compound	symmetry	system	theory	result
MgTe2Zn	P-4m2	temperature: 300	DFT (PBEsol)	κ_L along the c axis at room temperature from the phonon BTE with PBEsol 8.30 W/m·K
Fe3Ir4Ru	Pmma	-	DFT (r2SCAN)	average net Bader charge per Fe atom 0.74 e; average net Bader charge per Ru atom 0.15 e; average net Bader charge per Ir atom -0.59 e
Br10ORb3Re2	I4/mmm	-	r²SCAN+rVV10	electron effective mass for density of states calculations 6.1 m_e; N_c at room temperature 3.8e+20 cm⁻³; CB1–CB2 separation within the CBM spin channel 0.44 eV; valence-band hole effective mass 9.8 m_e; hole DOS effective mass 5.5 m_e; effective valence band density of states (300 K) 3.2e+20 cm⁻³
Ca3MoO6	R-3	electrons as charge carriers	r²SCAN with spin–orbit coupling	thermopower S with 1e+18 carriers/cm³ at 900 K -803 uV/K; thermopower S with 1e+19 carriers/cm³ at 900 K -604 uV/K; thermopower S with 1e+20 carriers/cm³ at 900 K -406 uV/K; thermopower S with 1e+21 carriers/cm³ at 900 K -209 uV/K